Calculated properties

| Compound | Symmetry | Functional | Remark | Result |
|---|---|---|---|---|
| PbHg2ZnTe4 | Pmm2 | DFT (PBEsol) | - | volume of the conventional unit cell 282.1 Å³; number of atoms in the cell 8; volume per atom 35.26 Å³ |
| ZnGa5Al6Nb3O24 | Cm | DFT (r2SCAN) | - | volume of the conventional unit cell (78 atoms) 849.4 Å³ |
| Li2Mg2S3 | P63/mmc | DFT (r2SCAN) | - | volume of the conventional unit cell 231.0 Å³; number of atoms in the cell 14 |
| KScS2 | P-3m1 | hybrid DFT (HSE06) | - | volume of the conventional unit cell 93.23 Å³; number of formula units Z 1; volume per atom 23.31 Å³ |
| MnRhAl | P4/mmm | DFT (r2SCAN) | - | volume of the conventional unit cell 165.7 Å³; number of atoms in the cell 12 |
| SmInS3 | Pnma | hybrid DFT (HSE06) | - | volume of the conventional unit cell (Z = 4) 418.8 Å³ |
| Sn3O4 | P21/c | DFT-LDA | - | volume of the conventional unit cell (Z = 2) 220.5 Å³ |
| Cs2GaTaSe4S | C2 | r2SCAN+rVV10 | - | volume of the conventional unit cell (36 atoms) 1122 Å³ |
| WS3 | P-42_1m | PET-OMAD-S (machine-learned potential) | - | volume of the conventional unit cell (16 atoms) 399.5 Å³ |
| V2Si3As | P4/nmm | DFT (r2SCAN) | - | volume of the conventional unit cell 158.0 Å³; number of formula units Z 2 |
| TlCoCl3 | Pbca | r2SCAN+U | - | volume of the conventional unit cell (Z = 8) 998.8 Å³; volume per atom 24.97 Å³ |
| YGaAlN3 | I4mm | DFT (PBEsol) | - | volume of the conventional unit cell 133.5 Å³; number of atoms in the cell 12 |
| Zn24PaV15O64 | Cm | DFT (r2SCAN) | - | volume of the conventional unit cell (208 atoms) 2336 Å³ |
| Li4MnIrO6 | C2 | r2SCAN+U | - | volume of the conventional unit cell 209.3 Å³; number of formula units Z 2 |
| Sc3InS6 | C2/c | hybrid DFT (HSE06) | - | volume of the conventional unit cell (40 atoms) 875.2 Å³ |
| LaOS | Cmce | DFT (r2SCAN) | - | volume of the conventional unit cell 469.4 Å³; number of formula units Z 8 |
| Ag2FeCuP2O8 | P-4 | hybrid DFT (HSE06) | doubtful: it relaxed to a cell whose proportions differ from the given one's by over 8% | volume of the conventional unit cell (Z = 1) 197.2 Å³ |
| Pb7In3O2 | Cmmm | MACE-MPA-0 (machine-learned potential) | - | volume of the conventional unit cell 636.1 Å³; number of atoms in the cell 24; volume per atom 26.50 Å³ |
| Cd5PbSe4Te2 | P3m1 | PET-OMat-S (machine-learned potential) | - | volume of the conventional unit cell (Z = 1) 404.2 Å³ |
| GdFe4Al8 | I4/mmm | PBE+U | - | volume of the conventional unit cell (Z = 2) 383.0 Å³ |
| LuMoO4Br | P-1 | DFT (r2SCAN) | - | volume of the conventional unit cell (28 atoms) 481.3 Å³ |
| RbTlPdF3Br | Pm | PET-OMat-S (machine-learned potential) | - | volume of the conventional unit cell (Z = 1) 169.2 Å³ |
| LiMgAgSn | F-43m | DFT (r2SCAN) | - | volume of the conventional unit cell 307.8 Å³; number of atoms in the cell 16 |
| Al5P2AsSb2 | Imm2 | DFT (PBEsol) | - | volume of the conventional unit cell (20 atoms) 483.3 Å³; volume per atom 24.17 Å³ |
| Nb5Sb4 | I4/m | DFT (PBE) | - | volume of the conventional unit cell 387.6 Å³; number of atoms in the cell 18 |
| Rb2NaRhI6 | P-3m1 | optB88-vdW | - | volume of the conventional unit cell 408.1 Å³; number of formula units Z 1 |
| NdV2O6(IO3) | Pbcm | DFT (r2SCAN) | - | volume of the conventional unit cell 734.2 Å³; number of atoms in the cell 52 |
| Rh7Ga | Fm-3m | r2SCAN+SOC | - | volume of the conventional unit cell (Z = 4) 438.8 Å³; volume per atom 13.71 Å³ |
| TlTeH | P-1 | DFT-LDA | - | volume of the conventional unit cell 159.7 Å³; number of atoms in the cell 6 |
| MgIrGa | I4mm | BLYP | - | volume of the conventional unit cell 97.85 Å³; number of formula units Z 2; volume per atom 16.31 Å³ |
| Ti4Cd4B7 | P-3m1 | DFT (r2SCAN) | - | volume of the conventional unit cell (Z = 2) 367.2 Å³ |
| K2CoTlH6 | Fm-3m | DFT (PBE) | - | volume of the conventional unit cell (Z = 4) 541.6 Å³ |